Compound, Symmetry, System, Theory, Result
triclinic SrWON2, "P1, No. 1", "substitutional La impurity at the Sr site (La_Sr), site 1a at 0.74 0.77 0.75", HSE06, (+/0) CTL above the VBM 1.41 eV; (+/0) CTL below the CBM 0.00 eV
orthorhombic silver thiophosphate (Ag3PS4), "Pmn21, No. 31", "H at an interstitial site (H_i), in the growth that favours it most", r²SCAN with HSE06 band edges, formation energy for EF in the middle of the band gap 1.56 eV